Compound & Symmetry & Method & Remark & Result \\
\hline
Sb1 Sc4 Te3 & Pmm2 & HISS & - & unit cell volume (Z = 1) 204.4 Å³ \\
Cu2 Nd2 O5 & P4₂/m & r2SCAN+U & - & unit cell volume (Z = 2) 234.2 Å³ \\
Au3 Ca2 & Cmcm & r2SCAN & - & unit cell volume 480.0 Å³; number of formula units Z 4 \\
ScGaO3 & R3c & PBE & - & unit cell volume (hexagonal axes, Z = 6) 331.3 Å³; volume per atom 11.04 Å³ \\
Hf1 Se8 Ti3 & C2/m & PET-MAD-S 1.6 (machine-learned potential) & - & unit cell volume 548.1 Å³; number of formula units Z 2 \\
As1 Cs1 Pb1 & C2/m & r2SCAN+rVV10 & - & unit cell volume 469.7 Å³; number of atoms in the cell 12 \\
Ba2 Ge3 O10 Si1 & P2₁ & HSE06 & - & unit cell volume (32 atoms) 524.2 Å³ \\
La2 Ru2 Yb1 & Cmmm & PBE & - & cell volume 262.5 Å³; number of atoms in the cell 10 \\
Ge1 O8 Si2 Zr1 & C2/m & PBEsol & - & volume of the unit cell 227.1 Å³; number of formula units Z 2 \\
Bi2 Ca1 Mg2 & P3̄m1 & r2SCAN+rVV10 & - & unit cell volume 148.6 Å³; number of atoms in the cell 5 \\
F6 Mo1 Nb1 & P4/mmm & r2SCAN & - & unit cell volume 139.1 Å³; number of formula units Z 1; volume per atom 17.39 Å³ \\
Al2 Ga3 In1 N6 & Cm & PET-OMAD-S (machine-learned potential) & - & conventional cell volume 280.6 Å³; number of atoms in the cell 24; volume per atom 11.69 Å³ \\
Rh2P2SeS & P21 & PBEsol & - & volume of the conventional unit cell (12 atoms) 186.5 Å³ \\
Mg1 Rh1 Ti1 Tl1 & F4̄3m & r2SCAN & - & conventional cell volume 271.8 Å³; number of atoms in the cell 16 \\
H3 Na1 O6 Se2 & P2₁/c & B3LYP & - & unit cell volume 317.3 Å³; number of formula units Z 2 \\
Li2 Zn5 & P6/mmm & r2SCAN+rVV10 & - & unit cell volume (Z = 2) 211.1 Å³ \\
brannerite-type MgV2O6 & C2/m & PBE+D3 & - & unit-cell volume 205.2 Å³; number of formula units Z 2 \\
Bi4 Ti1 Zr1 & I422 & r2SCAN+rVV10 & - & cell volume V 301.9 Å³; number of formula units Z 2; volume per atom 25.16 Å³ \\
Mg2 Ni9 Pr1 & R3̄m & r2SCAN & - & unit-cell volume (hexagonal axes, 36 atoms) 480.2 Å³ \\
Nb11 Ti1 & Cmmm & PET-OMat-S (machine-learned potential) & - & volume of the conventional unit cell (Z = 2) 436.8 Å³ \\
In2 Te5 & C2/m & r2SCAN & doubtful: it relaxed to a cell whose proportions differ from the given one's by over 8% & cell volume 470.1 Å³; number of atoms in the cell 14; volume per atom 33.58 Å³ \\
NiAuSn3 & P21/c & r2SCAN & - & unit cell volume (Z = 4) 414.9 Å³ \\
Hf1 O2 & P321 & r2SCAN & - & cell volume 333.2 Å³; number of formula units Z 9 \\
rock-salt RbF & - & AM05 & - & unit cell volume (8 atoms) 178.5 Å³ \\
C3 In4 & R3̄m & r2SCAN & - & unit cell volume (hexagonal axes, Z = 3) 356.9 Å³ \\
Nb1 Si1 & Fm3̄m & r2SCAN & - & unit cell volume 135.6 Å³; number of formula units Z 4 \\
Ag1 Pt1 Sc2 & P4/mmm & r2SCAN & - & unit cell volume (Z = 1) 74.91 Å³ \\
Ba1 Cu2 P2 Zn1 & P3̄m1 & r2SCAN & - & volume of the conventional unit cell (Z = 1) 108.0 Å³ \\
Bi1 Sn2 Sr2 & Cmmm & r2SCAN & - & unit cell volume 337.9 Å³; number of formula units Z 2 \\
Cl6 K1 Rb2 Rh1 & P3̄m1 & r2SCAN & - & volume of the conventional unit cell (Z = 1) 330.0 Å³; volume per atom 33.00 Å³ \\
Al3 Fe1 & P4₂/mnm & r2SCAN & - & cell volume 243.8 Å³; number of atoms in the cell 16 \\
Al2 Ir4 Si2 Sr1 & I4/mmm & r2SCAN & - & conventional cell volume 284.2 Å³; number of formula units Z 2 \\